First-principles data

Compound; Symmetry; Method; Cell volume (Z = 2) [Å³]
hexagonal B2InN3; P6_3/m; r²SCAN+rVV10; 131.5